First-principles data

crystal	space group	theory	nearest neighbours (Cr–Al) [Å]	nearest neighbours (Al–Al) [Å]	nearest neighbours (Li–Al) [Å]
Al₆CrLi	P4/mmm, no. 123	DFT-r2SCAN	2.76	2.77	2.79